Ac2HfO5 (space group Pnma) by r²SCAN → unit cell volume 537.0 Å³, number of atoms in the cell 32
orthorhombic NbS8W3 (space group No. 25) by rev-vdW-DF2 → unit cell volume (12 atoms) 218.4 Å³
PS2 (space group P-3m1) by SCAN+rVV10 → unit cell volume 53.74 Å³, number of formula units Z 1
trigonal Cr9Te (space group No. 164) by r2SCAN+rVV10 → unit cell volume (Z = 2) 302.6 Å³
rhombohedral BGaNSb (space group No. 160) by PBEsol → unit cell volume (hexagonal axes) 180.4 Å³, number of formula units Z 3, volume per atom 15.04 Å³
monoclinic NbPt2S8Sn (space group No. 10) by LDA (remark: doubtful: it relaxed to a cell whose proportions differ from the given one's by over 8%) → unit cell volume 221.8 Å³, number of formula units Z 1, volume per atom 18.48 Å³
Hf4O4TeS3 (space group Pmm2) by HSE06+D3 → unit cell volume (Z = 1) 168.3 Å³, volume per atom 14.02 Å³
tetragonal double perovskite CaO6Sr2W by r2SCANh → unit cell volume 275.0 Å³, number of formula units Z 2